Calculated properties

Crystal	Space group	System	Functional	Result
BaAg2SnS4	I222	element: Ba	PBEsol, harmonic	zero-point energy by PBEsol 28.9 meV per atom; vibrational entropy at 298 K by PBEsol 316.8 J/(mol K); mean frequency of Ba's vibrations by PBEsol 75 cm⁻¹; mean force constant of Ba by PBEsol 53 N/m
Be2Al2S5	C2	-	PBEsol, harmonic	zero-point energy by PBEsol 61.0 meV per atom; vibrational entropy at 298 K by PBEsol 180.9 J/(mol K); harmonic heat capacity at 298 K by PBEsol 178.2 J/(mol K)
CuSiP2	I-42d	-	PBEsol, harmonic	zero-point energy by PBEsol 49.8 meV per atom; vibrational entropy at 298 K by PBEsol 99.6 J/(mol K)